Simulation summary

[HSE06+D3] C4H5BrClN3 in P-1, +1.5% biaxial strain in the (001) plane: first-shell Br bond distance (max.) = 1.869 Å, εzz (z normal to the (001) plane) = -1.117 %